DFT results

Q: What does r²SCAN give for YRhGa3Ge (space group I4mm)?
A: The E_hull is 56 meV atom⁻¹, the atomisation energy per atom is 4.31 eV/atom, the DOS at EF is 0.25 per eV per atom, the Sommerfeld parameter γ from the bare DOS at EF is 3.54 mJ/(mol K²) and the D_calc is 7.14 g/cc.

Task: estimate the r²SCAN result for Ni9Al2Sn (space group P4/mmm).
Answer: E_hull 11 meV atom⁻¹, atomisation energy per atom 4.68 eV/atom, DOS at EF 0.59 per eV per atom, Sommerfeld parameter γ from the bare DOS at EF 16.8 mJ/(mol K²), D_calc 8.43 g/cc and E_form (SOC) -0.316 eV/atom

Task: estimate the r²SCAN result for Hf6Zn23Si (space group Fm-3m).
Answer: E_hull 0.0 meV atom⁻¹, atomisation energy per atom 2.82 eV/atom, DOS at EF 0.24 per eV per atom, Sommerfeld parameter γ from the bare DOS at EF 17.4 mJ/(mol K²), D_calc 9.52 g/cc and E_form (SOC) -0.262 eV/atom

Task: estimate the r²SCAN result for Ca2CrPt7P3 (space group I-4m2).
Answer: E_hull 0.0 meV atom⁻¹, atomisation energy per atom 5.33 eV/atom, DOS at EF 0.37 per eV per atom, Sommerfeld parameter γ from the bare DOS at EF 11.3 mJ/(mol K²), D_calc 12.15 g/cc and E_form (SOC) -0.874 eV/atom

Task: estimate the r²SCAN result for V2FePt9 (space group P4/mmm).
Answer: E_hull 0.0 meV atom⁻¹, atomisation energy per atom 5.88 eV/atom, DOS at EF 0.71 per eV per atom, Sommerfeld parameter γ from the bare DOS at EF 20.2 mJ/(mol K²), D_calc 17.94 g/cc and E_form (SOC) -0.434 eV/atom

Task: estimate the r²SCAN result for Ti3TaN2 (space group Cmcm).
Answer: E_hull 64 meV atom⁻¹, atomisation energy per atom 6.60 eV/atom, DOS at EF 0.40 per eV per atom, Sommerfeld parameter γ from the bare DOS at EF 5.70 mJ/(mol K²), D_calc 7.76 g/cc and E_form (SOC) -1.333 eV/atom

Task: estimate the r²SCAN result for BaAg2Ga (space group P63/mmc).
Answer: E_hull 68 meV atom⁻¹, atomisation energy per atom 2.92 eV/atom, DOS at EF 0.52 per eV per atom, Sommerfeld parameter γ from the bare DOS at EF 4.92 mJ/(mol K²) and D_calc 6.60 g/cc

Task: estimate the r²SCAN result for SrIrAl2 (space group R-3m).
Answer: E_hull 26 meV atom⁻¹, atomisation energy per atom 4.72 eV/atom, DOS at EF 0.32 per eV per atom, Sommerfeld parameter γ from the bare DOS at EF 2.96 mJ/(mol K²), D_calc 6.14 g/cc and E_form (SOC) -0.689 eV/atom

Q: What does r²SCAN give for LaGaSi (space group P3m1)?
A: The E_hull is 10 meV atom⁻¹, the atomisation energy per atom is 4.61 eV/atom, the DOS at EF is 0.24 per eV per atom, the Sommerfeld parameter γ from the bare DOS at EF is 1.68 mJ/(mol K²) and the D_calc is 5.78 g/cc.

Q: What does r²SCAN give for CaPt2Au10 (space group Fmmm)?
A: The E_hull is 38 meV atom⁻¹, the atomisation energy per atom is 3.87 eV/atom, the DOS at EF is 0.26 per eV per atom, the Sommerfeld parameter γ from the bare DOS at EF is 7.9 mJ/(mol K²), the D_calc is 16.31 g/cc and the E_form (SOC) is -0.200 eV/atom.

Q: What does r²SCAN give for Y3CuIn5 (space group P-62m)?
A: The E_hull is 5 meV atom⁻¹, the atomisation energy per atom is 3.70 eV/atom, the DOS at EF is 0.40 per eV per atom, the Sommerfeld parameter γ from the bare DOS at EF is 8.46 mJ/(mol K²) and the D_calc is 6.97 g/cc.

Task: estimate the r²SCAN result for Dy4PdGa12 (space group Im-3m).
Answer: E_hull 0.0 meV atom⁻¹, DOS at EF 0.18 per eV per atom, Sommerfeld parameter γ from the bare DOS at EF 7.5 mJ/(mol K²) and D_calc 8.46 g/cc